First-principles data

We ran r²SCAN+U and HSE06 on monoclinic FLiNaNiO4P [#14] and found that its maximum polar-mode LO frequency ωLO is 1167 cm⁻¹.
When monoclinic Cu3NiPd [#15] is calculated with MACE-MPA-0 (machine-learned potential), the cell volume per atom is 12.5 Å³ per atom.